DFT results

melt-quenched amorphous In$_{20.6}$Sn$_{9.6}$Si$_{6.6}$O$_{63.2}$ by r2SCAN+rVV10 (remark: a learned potential made the glass) => mean Born charge of In 3.31 e, mean Born charge of O -2.02 e, mean Born charge of Si 3.36 e, mean Born charge of Sn 3.96 e
sulvanite-type TaCu$_3$Se$_4$ by r2SCAN + spin-orbit coupling => σ/τ at zero doping and T = 900 K 0.00027 ×10¹⁸ per Ω m s
UNa$_2$TeO$_7$ (Ama2), n-type conduction by r2SCAN + spin-orbit coupling (remark: The electrons are so heavy that they may hop rather than move in bands, which the calculation assumes) => maximum S²σ/τ at room temperature 1.4 ×10¹⁰ W/(m K² s), maximum S²σ/τ at 600 K 0.99 ×10¹⁰ W/(m K² s), maximum S²σ/τ at 900 K 0.91 ×10¹⁰ W/(m K² s)
IrP$_2$ (P2$_1$/c) by r2SCAN shifted to the HSE06 gap => calculated E$_{onset}$ − E$_g$ 0.95 eV, E$_{onset}$ (direct absorption, α = 10/μm) 2.42 eV, coefficient of direct absorption for 589 nm light 0.00 per μm, ideal solar cell efficiency η (thickness L = 0.5 μm, direct absorption) 9.2 %
HgPbI$_2$ (R3m) by r2SCAN+rVV10 => mean Bader charge on lead atoms 0.97 e, mean Bader charge on mercury atoms -0.01 e, mean Bader charge on iodine atoms -0.48 e
Ca$_2$TeF$_2$ (P$\bar{3}$m1), (01$\bar{1}$1)-oriented surface by r2SCAN => E$_{vac}$ − E$_{VBM}$ 4.29 eV
Rh$_3$NiTi$_4$ (P4/mmm) by r2SCAN (remark: metallic, and in good metals electrons carry most of the heat) => B/G 3.89, longitudinal wave speed c$_L$ 5.74 km/s, shear wave velocity 2.51 km/s, average acoustic velocity 2.84 km/s, Debye temperature 347 K, minimum lattice thermal conductivity 1.0 W/(m·K)
TiAuZn (P4mm) by HSE06 => volume per atom 16.2 A^3/atom
Ga$_2$BiBO$_6$ (C2/c), p-type conduction by r2SCAN + spin-orbit coupling => maximum S²σ/τ at room temperature 9.6 ×10¹⁰ W/(m K² s), maximum S²σ/τ at 600 K 16 ×10¹⁰ W/(m K² s), maximum S²σ/τ at 900 K 18 ×10¹⁰ W/(m K² s)
VNb (Fd-3m), on the lattice of TaNb by r2SCAN (remark: doubtful) => maximum local spin moment 1.661 μ_B
CrMo$_4$W$_5$ (P4/mmm) by r2SCAN => N(E$_F$) with SOC 0.49 per eV per atom
Sc$_6$N$_3$SO$_2$ (C2/m) by WC => DOS within ~0.4 eV of E$_F$ 0.290 states/eV per atom
Pt$_{14}$PdMo (P4/mmm) by r2SCAN => free-carrier plasma frequency 4.42 eV, rms Fermi velocity ⟨v_F²⟩^(1/2) 2.85 ×10⁵ m/s, ρλ 8.22 ×10⁻¹⁶ Ω m², minimum plasma energy ħω_p 3.79 eV, largest principal plasma frequency 4.70 eV, resistivity–mean free path product along the best axis 7.65 ×10⁻¹⁶ Ω m²
Cd$_4$SF$_6$ (P4$_2$/nmc) by r2SCAN => m$_e$* 0.34 mₑ
InTh (Pbcm) by r2SCAN => reflectance at 450 nm 58 %, reflectance at 550 nm 63 %, reflectance at 633 nm 62 %, reflectance at 650 nm 62 %
ZnNi$_7$Sb$_2$ (I4/mmm) by r2SCAN => calculated SOC-corrected band gap 0.00 eV